Ba₃SrTa₂O₉ (P-3m1, no. 164) was studied in r2SCAN, where its volume of the unit cell (15 atoms) equals 233.1 Å³.

SnSi₂Ge₅ (P-42m, no. 111) was studied in PBE, where its volume of the unit cell equals 193.9 Å³ and its number of formula units Z equals 1.